Within PBEsol, tetragonal Al4ZnTi5 (space group #123) is found to have an enthalpy of formation of -0.38 eV per atom.
hexagonal InPtPr (space group #189) was studied in r²SCAN, where its enthalpy of formation equals -1.07 eV per atom.
monoclinic C12H15NO (space group #4) was studied in r²SCAN+rVV10, where its enthalpy of formation equals -0.10 eV per atom.
Within HSE06, orthorhombic Cu7Pt5 (space group #65) is found to have an enthalpy of formation of -0.14 eV per atom.
Within WC, tetragonal Ni2Zr2GeSi (space group #99) (remark: doubtful: it includes the strain energy of another functional's geometry) is found to have an enthalpy of formation of -0.86 eV per atom.
TiAu2Sn (space group P4/mmm) was studied in LDA, where its enthalpy of formation equals -0.34 eV per atom.
Within r²SCAN, orthorhombic Hf2YF11 (space group #72) is found to have an enthalpy of formation of -4.19 eV per atom.
TlPbI3 (space group Cmcm) was studied in RPBE, where its enthalpy of formation equals -0.69 eV per atom.
tetragonal Ga4Sb3As (space group #121) was studied in r²SCAN, where its enthalpy of formation equals -0.28 eV per atom.
Within r²SCAN+U, orthorhombic Ti4Cu3Li2Na3O12 (space group #63) is found to have an enthalpy of formation of -2.46 eV per atom.
Th2RuB10 (space group Pbam) was studied in r²SCAN, where its enthalpy of formation equals -0.64 eV per atom.
Within r²SCAN, orthorhombic CuErPbSe3 (space group #62) is found to have an enthalpy of formation of -1.19 eV per atom.